Computed values

| Crystal | Space group | Case | Theory | Remark | Result |
|---|---|---|---|---|---|
| Ca2Pd3Zn | R-3m | - | r2SCAN | - | CIELAB lightness L* 80; CIELAB red-green coordinate a* 2; CIELAB b* 5; CIELAB chroma C* 5 |
| Cs3Tl7Bi4 | C2/m | - | r²SCAN+rVV10 | - | shear modulus μ 10 GPa; Young's modulus of elasticity 27 GPa |
| Sc5RuIr4 | P4/mmm | - | r2SCAN | - | unscreened plasma energy of the conduction electrons 4.58 eV; unscreened plasma energy (minimum over polarisation directions) 4.30 eV; lowest plasmon energy 11.70 eV; −ε′/ε″ (633 nm) 0.74; absorptance averaged over the solar spectrum in the opaque limit 38 %; T_vis of a 10 nm film 41 % |
| C28H16Cu2FeN12 | P-1 | - | r²SCAN+rVV10 shifted to the HSE06 gap | - | static refractive index n(0) 1.90; electronic part of the relative permittivity (εel) 3.59; n(589 nm) 1.98; birefringence in the long-wavelength limit 0.355; birefringence at a wavelength of 589 nm 0.414; direct absorption onset at α = 1 μm⁻¹ 2.76 eV |
| Ge2SiO6 | C2/c | electrons in the conduction band | HSE06 with spin–orbit coupling | - | thermopower S with 1e+18 carriers/cm³ at 300 K -402 μV K⁻¹; thermopower S with 1e+19 carriers/cm³ at 300 K -211 μV K⁻¹; thermopower S with 1e+20 carriers/cm³ at 300 K -68 μV K⁻¹ |
| MnFeCo2 | P4/mmm | - | r2SCAN | - | ΔHf -0.2 eV per atom |
| non-crystalline GeTeSe (atomic ratio Ge:Te:Se = 33:16:51) | - | - | r²SCAN+rVV10 | a learned potential made the glass; this method failed its lab check; its conductivities tend to be low | vibrational thermal conductivity at 100 K in the Allen–Feldman model 0.131 W/mK; vibrational thermal conductivity at 150 K in the Allen–Feldman model 0.139 W/mK; vibrational thermal conductivity at 200 K in the Allen–Feldman model 0.143 W/mK; vibrational thermal conductivity at 250 K in the Allen–Feldman model 0.145 W/mK; vibrational thermal conductivity at 400 K in the Allen–Feldman model 0.148 W/mK; vibrational thermal conductivity at 500 K in the Allen–Feldman model 0.148 W/mK |
| praseodymium orthovanadate (PrVO4) | I4_1/amd | - | r2SCAN | - | hole polaron binding energy (Fröhlich model) 382 meV; electron Fröhlich polaron binding energy 162 meV |
| Rb2Na2IrO4 | P2_1/c | - | r²SCAN and HSE06 | - | highest infrared-active longitudinal optical mode frequency 710 cm^-1 |
| Nb4O5 | P4_2/nmc | (201) face, 2 O termination above O, 2 O and Nb | r2SCAN | - | shift of the outer O atoms toward the vacuum, relative to the slab midplane -0.04 Å |
| K3AlSb2 | Ibam | - | r²SCAN+rVV10 | - | unsigned quadrupole coupling constant (QCC) of Sb 223 MHz; highest ν_NQR(Sb) 66.1 MHz |
| Nd3CuSnSe7 | P6_3 | - | r²SCAN+rVV10 | - | elastic constant C11 104 GPa; elastic constant C12 35.3 GPa; elastic constant C13 46.2 GPa; elastic constant C33 55.8 GPa; elastic constant C44 30.1 GPa |
| MgPt2 | I4_1/amd | - | r2SCAN | - | volume-normalized absorption cross section of a small nanosphere in water (400–700 nm) 16 μm²/μm³; volume-normalized absorption cross section of a small nanosphere in water (700–1350 nm) 3.6 μm²/μm³ |
| InGa3N4 | P3m1 | - | r2SCAN | - | static relative permittivity 11 |
| t-ZrO2(001) covered by Nb2Se(001) | - | - | r²SCAN+rVV10 | - | d_min (film–substrate) 2.19 Å; dipole-induced potential shift at the interface -0.34 eV |
| La2AlCrO6 | C2/m | - | r²SCAN+U | - | T_ord (mean field) 14 K; Weiss temperature -27 K |
| YPdAg2 | Cmcm | - | r2SCAN | - | DOS at the Fermi level 0.38 per eV per atom |
| Zr6CrAl2 | P-62m | - | r2SCAN | - | Fermi-level DOS projected onto Zr 4d orbitals (per eV per Zr atom) 0.91; Fermi-level DOS projected onto Cr 3d orbitals (per eV per Cr atom) 0.42; Fermi-level DOS projected onto Al 3p orbitals (per eV per Al atom) 0.36 |
| KLaTe2 | R-3m | - | r²SCAN+rVV10 and r²SCAN | - | Froehlich coupling parameter of the electron polaron 1.83; electron polaron stabilization energy 38 meV; electron polaron mass 0.82 m₀; αh 1.95; polaronic binding energy of a hole 40 meV; effective mass of the hole polaron 1.1 m₀ |
| Rb2Bi2Ga2O7 | P-3m1 | - | r2SCAN | - | unsigned quadrupole coupling constant (QCC) of Bi 547 MHz; highest ν_NQR(Bi) 91.2 MHz; electric field gradient Vzz at Ga 0.59 ×10²¹ V/m²; EFG asymmetry parameter η at the Ga site 0.00; unsigned quadrupole coupling constant (QCC) of Ga 2.43 MHz; highest ν_NQR(Ga) 1.21 MHz |
| alpha-Sn | Fd-3m | dilute Ge solute | r2SCAN | it replaces Sn | solution energy referenced to the solute's elemental chemical potential 0.21 eV; E_sol at the solubility limit 0.21 eV; change in volume on solute incorporation -13.6 Å³ per solute atom |
| Ag2HgSiSe3Te | Cm | - | LDA | - | mean atomic volume 26 Å^3/atom |
| Cs3Li2PuBr8 | P-3m1 | - | r²SCAN+U | - | centroid of the occupied Br 4p PDOS (E_VBM = 0) -1.76 eV |
| Fe2NiB2 | P2/m | - | PBEsol+DMFT | - | long-time d-shell moment in the paramagnet (maximum over sites) 0.989 μ_B; maximum equal-time d-shell moment 1.963 μ_B; quasiparticle mass enhancement 2.500 |